{"formula": "Pt6ZnSb", "sg": "P4/mmm", "xc": "r²SCAN", "11 component of the elastic stiffness tensor in Voigt notation [GPa]": 304, "12 component of the elastic stiffness tensor in Voigt notation [GPa]": 187, "13 component of the elastic stiffness tensor in Voigt notation [GPa]": 185, "33 component of the elastic stiffness tensor in Voigt notation [GPa]": 290, "44 component of the elastic stiffness tensor in Voigt notation [GPa]": 72.0, "66 component of the elastic stiffness tensor in Voigt notation [GPa]": 76.7}
{"formula": "Sc4FeIn3", "sg": "P4/mmm", "xc": "r²SCAN", "11 component of the elastic stiffness tensor in Voigt notation [GPa]": 101, "12 component of the elastic stiffness tensor in Voigt notation [GPa]": 62.4, "13 component of the elastic stiffness tensor in Voigt notation [GPa]": 62.2, "33 component of the elastic stiffness tensor in Voigt notation [GPa]": 93.1, "44 component of the elastic stiffness tensor in Voigt notation [GPa]": 47.9, "66 component of the elastic stiffness tensor in Voigt notation [GPa]": 52.5}
{"formula": "NaYCoWO6", "sg": "P21", "xc": "r²SCAN+U", "11 component of the elastic stiffness tensor in Voigt notation [GPa]": 228, "12 component of the elastic stiffness tensor in Voigt notation [GPa]": 104, "13 component of the elastic stiffness tensor in Voigt notation [GPa]": 97.9, "22 component of the elastic stiffness tensor in Voigt notation [GPa]": 239, "23 component of the elastic stiffness tensor in Voigt notation [GPa]": 104, "33 component of the elastic stiffness tensor in Voigt notation [GPa]": 223}
{"formula": "Cu1 O6 Te1 Zn2", "sg": "P2_1/c", "xc": "r²SCAN", "44 component of the elastic stiffness tensor in Voigt notation [GPa]": 55.6, "55 component of the elastic stiffness tensor in Voigt notation [GPa]": 79.1, "66 component of the elastic stiffness tensor in Voigt notation [GPa]": 70.6, "15 component of the elastic stiffness tensor in Voigt notation [GPa]": 11.3, "25 component of the elastic stiffness tensor in Voigt notation [GPa]": 26.7, "35 component of the elastic stiffness tensor in Voigt notation [GPa]": -7.0}
{"formula": "Hf1 O6 Pt1 Sr2", "sg": "P2_1/c", "xc": "r²SCAN", "44 component of the elastic stiffness tensor in Voigt notation [GPa]": 70.2, "55 component of the elastic stiffness tensor in Voigt notation [GPa]": 70.3, "66 component of the elastic stiffness tensor in Voigt notation [GPa]": 112, "15 component of the elastic stiffness tensor in Voigt notation [GPa]": -5.8, "25 component of the elastic stiffness tensor in Voigt notation [GPa]": -5.1, "35 component of the elastic stiffness tensor in Voigt notation [GPa]": 10.9}
{"formula": "BaSr2In2Sb4", "sg": "C2/m", "xc": "r²SCAN+rVV10", "46 component of the elastic stiffness tensor in Voigt notation [GPa]": -2.5}
{"formula": "HfNbNiP", "sg": "P21/m", "xc": "r²SCAN", "44 component of the elastic stiffness tensor in Voigt notation [GPa]": 137, "55 component of the elastic stiffness tensor in Voigt notation [GPa]": 107, "66 component of the elastic stiffness tensor in Voigt notation [GPa]": 117, "15 component of the elastic stiffness tensor in Voigt notation [GPa]": 0.9, "25 component of the elastic stiffness tensor in Voigt notation [GPa]": -10.3, "35 component of the elastic stiffness tensor in Voigt notation [GPa]": 28.5}
{"formula": "C5H18N2O21Se6V3", "sg": "P1", "xc": "r²SCAN+U+rVV10", "45 component of the elastic stiffness tensor in Voigt notation [GPa]": 2.6, "46 component of the elastic stiffness tensor in Voigt notation [GPa]": 0.0, "56 component of the elastic stiffness tensor in Voigt notation [GPa]": 5.5}
{"formula": "Ag1 Bi2 In8", "sg": "C2/m", "xc": "r²SCAN", "11 component of the elastic stiffness tensor in Voigt notation [GPa]": 53.2, "12 component of the elastic stiffness tensor in Voigt notation [GPa]": 25.0, "13 component of the elastic stiffness tensor in Voigt notation [GPa]": 36.7, "22 component of the elastic stiffness tensor in Voigt notation [GPa]": 46.5, "23 component of the elastic stiffness tensor in Voigt notation [GPa]": 31.9, "33 component of the elastic stiffness tensor in Voigt notation [GPa]": 40.9}
{"formula": "Cr1 Fe2 Rh9", "sg": "P4/mmm", "xc": "r²SCAN", "11 component of the elastic stiffness tensor in Voigt notation [GPa]": 353, "12 component of the elastic stiffness tensor in Voigt notation [GPa]": 187, "13 component of the elastic stiffness tensor in Voigt notation [GPa]": 185, "33 component of the elastic stiffness tensor in Voigt notation [GPa]": 351, "44 component of the elastic stiffness tensor in Voigt notation [GPa]": 170, "66 component of the elastic stiffness tensor in Voigt notation [GPa]": 173}
{"formula": "As2 Sr1 Zn1", "sg": "I4/mmm", "xc": "r²SCAN", "11 component of the elastic stiffness tensor in Voigt notation [GPa]": 130, "12 component of the elastic stiffness tensor in Voigt notation [GPa]": 22.9, "13 component of the elastic stiffness tensor in Voigt notation [GPa]": 25.6, "33 component of the elastic stiffness tensor in Voigt notation [GPa]": 92.7, "44 component of the elastic stiffness tensor in Voigt notation [GPa]": 34.1, "66 component of the elastic stiffness tensor in Voigt notation [GPa]": 29.1}
{"formula": "Nb1 Si6 Ta2", "sg": "C222", "xc": "r²SCAN", "44 component of the elastic stiffness tensor in Voigt notation [GPa]": 148, "55 component of the elastic stiffness tensor in Voigt notation [GPa]": 148, "66 component of the elastic stiffness tensor in Voigt notation [GPa]": 153}
{"formula": "Ge3 Pd4 Sb1 Sr2", "sg": "P-4m2", "xc": "r²SCAN", "11 component of the elastic stiffness tensor in Voigt notation [GPa]": 131, "12 component of the elastic stiffness tensor in Voigt notation [GPa]": 52.3, "13 component of the elastic stiffness tensor in Voigt notation [GPa]": 82.6, "33 component of the elastic stiffness tensor in Voigt notation [GPa]": 122, "44 component of the elastic stiffness tensor in Voigt notation [GPa]": 34.7, "66 component of the elastic stiffness tensor in Voigt notation [GPa]": 22.4}
{"formula": "Ca1 Cu1 Y1 Zn1", "sg": "P4mm", "xc": "r²SCAN", "11 component of the elastic stiffness tensor in Voigt notation [GPa]": 83.9, "12 component of the elastic stiffness tensor in Voigt notation [GPa]": 31.1, "13 component of the elastic stiffness tensor in Voigt notation [GPa]": 32.2, "33 component of the elastic stiffness tensor in Voigt notation [GPa]": 90.2, "44 component of the elastic stiffness tensor in Voigt notation [GPa]": 27.9, "66 component of the elastic stiffness tensor in Voigt notation [GPa]": 32.6}
{"formula": "C9H10HoNO9", "sg": "P-1", "xc": "r²SCAN+rVV10", "11 component of the elastic stiffness tensor in Voigt notation [GPa]": 28.0, "12 component of the elastic stiffness tensor in Voigt notation [GPa]": 16.6, "13 component of the elastic stiffness tensor in Voigt notation [GPa]": 12.3, "22 component of the elastic stiffness tensor in Voigt notation [GPa]": 36.8, "23 component of the elastic stiffness tensor in Voigt notation [GPa]": 14.7, "33 component of the elastic stiffness tensor in Voigt notation [GPa]": 76.1}
{"formula": "Cr1 Si2 Zr1", "sg": "Pbam", "xc": "r²SCAN", "11 component of the elastic stiffness tensor in Voigt notation [GPa]": 267, "12 component of the elastic stiffness tensor in Voigt notation [GPa]": 45.4, "13 component of the elastic stiffness tensor in Voigt notation [GPa]": 67.7, "22 component of the elastic stiffness tensor in Voigt notation [GPa]": 258, "23 component of the elastic stiffness tensor in Voigt notation [GPa]": 77.8, "33 component of the elastic stiffness tensor in Voigt notation [GPa]": 330}
{"formula": "CoNiCuGe2", "sg": "Pmma", "xc": "r²SCAN", "11 component of the elastic stiffness tensor in Voigt notation [GPa]": 299, "12 component of the elastic stiffness tensor in Voigt notation [GPa]": 95.5, "13 component of the elastic stiffness tensor in Voigt notation [GPa]": 95.5, "22 component of the elastic stiffness tensor in Voigt notation [GPa]": 260, "23 component of the elastic stiffness tensor in Voigt notation [GPa]": 90.6, "33 component of the elastic stiffness tensor in Voigt notation [GPa]": 280}
{"formula": "Co1 Pt1 Zr2", "sg": "Amm2", "xc": "r²SCAN", "11 component of the elastic stiffness tensor in Voigt notation [GPa]": 208, "12 component of the elastic stiffness tensor in Voigt notation [GPa]": 125, "13 component of the elastic stiffness tensor in Voigt notation [GPa]": 136, "22 component of the elastic stiffness tensor in Voigt notation [GPa]": 190, "23 component of the elastic stiffness tensor in Voigt notation [GPa]": 116, "33 component of the elastic stiffness tensor in Voigt notation [GPa]": 238}
{"formula": "Mo2 O12 P3", "sg": "P-1", "xc": "r²SCAN+U", "11 component of the elastic stiffness tensor in Voigt notation [GPa]": 113, "12 component of the elastic stiffness tensor in Voigt notation [GPa]": 22.7, "13 component of the elastic stiffness tensor in Voigt notation [GPa]": 46.4, "22 component of the elastic stiffness tensor in Voigt notation [GPa]": 104, "23 component of the elastic stiffness tensor in Voigt notation [GPa]": 48.6, "33 component of the elastic stiffness tensor in Voigt notation [GPa]": 72.1}
{"formula": "Sc1 Te1", "sg": "P6_3/mmc", "xc": "r²SCAN", "11 component of the elastic stiffness tensor in Voigt notation [GPa]": 95.8, "12 component of the elastic stiffness tensor in Voigt notation [GPa]": 50.3, "13 component of the elastic stiffness tensor in Voigt notation [GPa]": 55.0, "33 component of the elastic stiffness tensor in Voigt notation [GPa]": 106, "44 component of the elastic stiffness tensor in Voigt notation [GPa]": 60.6}
{"formula": "Fe4 Si1", "sg": "I4/m", "xc": "r²SCAN", "remark": "elastically unstable", "11 component of the elastic stiffness tensor in Voigt notation [GPa]": 226, "12 component of the elastic stiffness tensor in Voigt notation [GPa]": 181, "13 component of the elastic stiffness tensor in Voigt notation [GPa]": 141, "33 component of the elastic stiffness tensor in Voigt notation [GPa]": 247, "44 component of the elastic stiffness tensor in Voigt notation [GPa]": 63.7, "66 component of the elastic stiffness tensor in Voigt notation [GPa]": 83.5}
{"formula": "Ca1 Pt2 Ti2", "sg": "I4/mmm", "xc": "r²SCAN", "11 component of the elastic stiffness tensor in Voigt notation [GPa]": 191, "12 component of the elastic stiffness tensor in Voigt notation [GPa]": 84.4, "13 component of the elastic stiffness tensor in Voigt notation [GPa]": 97.0, "33 component of the elastic stiffness tensor in Voigt notation [GPa]": 168, "44 component of the elastic stiffness tensor in Voigt notation [GPa]": 39.3, "66 component of the elastic stiffness tensor in Voigt notation [GPa]": 49.2}
{"formula": "ordered Ba0.5Sr0.5Si2O2N2", "sg": "P1", "xc": "r²SCAN", "11 component of the elastic stiffness tensor in Voigt notation [GPa]": 197, "12 component of the elastic stiffness tensor in Voigt notation [GPa]": 72.0, "13 component of the elastic stiffness tensor in Voigt notation [GPa]": 63.8, "22 component of the elastic stiffness tensor in Voigt notation [GPa]": 236, "23 component of the elastic stiffness tensor in Voigt notation [GPa]": 28.3, "33 component of the elastic stiffness tensor in Voigt notation [GPa]": 238}
{"formula": "SrSi(PO4)2", "sg": "C2/m", "xc": "r²SCAN", "46 component of the elastic stiffness tensor in Voigt notation [GPa]": -12.9}
{"formula": "Co1 Se6 Ti3", "sg": "R-3", "xc": "r²SCAN", "11 component of the elastic stiffness tensor in Voigt notation [GPa]": 134, "12 component of the elastic stiffness tensor in Voigt notation [GPa]": 28.8, "13 component of the elastic stiffness tensor in Voigt notation [GPa]": 30.7, "33 component of the elastic stiffness tensor in Voigt notation [GPa]": 98.0, "44 component of the elastic stiffness tensor in Voigt notation [GPa]": 41.5, "14 component of the elastic stiffness tensor in Voigt notation [GPa]": -0.4}
{"formula": "MgV4O10", "sg": "P-1", "xc": "r²SCAN+U", "44 component of the elastic stiffness tensor in Voigt notation [GPa]": 44.9, "55 component of the elastic stiffness tensor in Voigt notation [GPa]": 20.8, "66 component of the elastic stiffness tensor in Voigt notation [GPa]": 16.2, "14 component of the elastic stiffness tensor in Voigt notation [GPa]": -0.5, "15 component of the elastic stiffness tensor in Voigt notation [GPa]": -13.2, "16 component of the elastic stiffness tensor in Voigt notation [GPa]": -6.9}
{"formula": "In2 Pd9 Y1", "sg": "P4/mmm", "xc": "r²SCAN", "11 component of the elastic stiffness tensor in Voigt notation [GPa]": 180, "12 component of the elastic stiffness tensor in Voigt notation [GPa]": 133, "13 component of the elastic stiffness tensor in Voigt notation [GPa]": 139, "33 component of the elastic stiffness tensor in Voigt notation [GPa]": 180, "44 component of the elastic stiffness tensor in Voigt notation [GPa]": 73.7, "66 component of the elastic stiffness tensor in Voigt notation [GPa]": 66.0}
{"formula": "Ga3 Rb1 S5", "sg": "P2_1/c", "xc": "r²SCAN+rVV10", "11 component of the elastic stiffness tensor in Voigt notation [GPa]": 72.1, "12 component of the elastic stiffness tensor in Voigt notation [GPa]": 12.7, "13 component of the elastic stiffness tensor in Voigt notation [GPa]": 9.2, "22 component of the elastic stiffness tensor in Voigt notation [GPa]": 33.2, "23 component of the elastic stiffness tensor in Voigt notation [GPa]": 17.6, "33 component of the elastic stiffness tensor in Voigt notation [GPa]": 37.3}
{"formula": "Ga3 Zn13", "sg": "Amm2", "xc": "r²SCAN", "remark": "elastically unstable", "44 component of the elastic stiffness tensor in Voigt notation [GPa]": -13.0, "55 component of the elastic stiffness tensor in Voigt notation [GPa]": 52.9, "66 component of the elastic stiffness tensor in Voigt notation [GPa]": 65.1}
{"formula": "Cu2ScInO4", "sg": "P-3m1", "xc": "r²SCAN", "11 component of the elastic stiffness tensor in Voigt notation [GPa]": 206, "12 component of the elastic stiffness tensor in Voigt notation [GPa]": 77.2, "13 component of the elastic stiffness tensor in Voigt notation [GPa]": 108, "33 component of the elastic stiffness tensor in Voigt notation [GPa]": 373, "44 component of the elastic stiffness tensor in Voigt notation [GPa]": 19.6, "14 component of the elastic stiffness tensor in Voigt notation [GPa]": 0.1}
{"formula": "Ca2 Cu7 Zn3", "sg": "P2/m", "xc": "r²SCAN", "44 component of the elastic stiffness tensor in Voigt notation [GPa]": 41.3, "55 component of the elastic stiffness tensor in Voigt notation [GPa]": 38.4, "66 component of the elastic stiffness tensor in Voigt notation [GPa]": 47.2, "15 component of the elastic stiffness tensor in Voigt notation [GPa]": 0.2, "25 component of the elastic stiffness tensor in Voigt notation [GPa]": 2.4, "35 component of the elastic stiffness tensor in Voigt notation [GPa]": 0.7}
{"formula": "La1 Pd4 Si2", "sg": "P4_2/mnm", "xc": "r²SCAN", "11 component of the elastic stiffness tensor in Voigt notation [GPa]": 183, "12 component of the elastic stiffness tensor in Voigt notation [GPa]": 118, "13 component of the elastic stiffness tensor in Voigt notation [GPa]": 126, "33 component of the elastic stiffness tensor in Voigt notation [GPa]": 202, "44 component of the elastic stiffness tensor in Voigt notation [GPa]": 72.9, "66 component of the elastic stiffness tensor in Voigt notation [GPa]": 55.0}